crystal & space group & method & remark & site-resolved spin magnetic moment of Ti [μ_B] \\
\hline
TiOCl & Pmmn, orthorhombic & B3LYP & it relaxed far from the starting structure & 0.69 \\